Compound & Space group & Method & Remark & Result \\
\hline
TiNi$_3$SiGe & P$\bar{6}$m2 & LDA & - & conventional cell volume 71.46 Å³; number of formula units Z 1 \\
Sb$_2$Al$_2$N$_3$P & P3m1 & SevenNet-l3i5 (machine-learned potential) & doubtful: it relaxed to a cell whose proportions differ from the given one's by over 8% & unit cell volume (8 atoms) 121.5 Å³ \\
C40 CrSi2 & P6222 & r2SCAN+D4 & - & volume of the unit cell 103.1 Å³; number of atoms in the cell 9 \\
WSiC$_2$ & P6$_3$mc & LDA & - & volume of the conventional unit cell (8 atoms) 90.59 Å³ \\
La$_4$AlGa$_3$ & C2/m & r2SCAN & - & conventional cell volume 409.0 Å³; number of formula units Z 2 \\
LaNi4Pb & Cmmm & MACE-MPA-0 (machine-learned potential) & - & unit cell volume 201.3 Å³; number of atoms in the cell 12 \\
sodium hydrosulfide & P2$_1$/m & PBEsol & - & unit cell volume (6 atoms) 98.67 Å³ \\
SrPdS2O & Cmcm & PBEsol & - & conventional cell volume 361.4 Å³; number of atoms in the cell 20; volume per atom 18.07 Å³ \\
YAg$_3$Sc$_2$S$_6$ & P$\bar{3}$1m & r2SCAN+rVV10 & - & volume of the conventional unit cell (Z = 1) 236.9 Å³ \\
Cs2HgF4 & I4/mmm & HSE06 & - & cell volume V 320.3 Å³; number of atoms in the cell 14; volume per atom 22.88 Å³ \\
Ag$_3$CuIn$_8$ & C222 & PET-MAD-S 1.6 (machine-learned potential) & - & volume of the conventional unit cell (24 atoms) 522.0 Å³ \\
LuNi4Cd & F-43m & r2SCAN & - & unit cell volume 328.8 Å³; number of atoms in the cell 24 \\
CrVMoO$_7$ & P$\bar{1}$ & r2SCAN+U & - & unit cell volume (Z = 2) 279.2 Å³ \\
VNiSi & P6$_3$/mmc & SOGGA & - & cell volume (Z = 2) 69.81 Å³ \\
ScHf$_3$N$_5$ & Cmcm & r2SCAN & - & unit cell volume 432.7 Å³; number of formula units Z 4; volume per atom 12.02 Å³ \\
MgSc$_2$Se & R$\bar{3}$m & PBEsol & - & unit-cell volume (hexagonal axes) 267.7 Å³; number of formula units Z 3; volume per atom 22.31 Å³ \\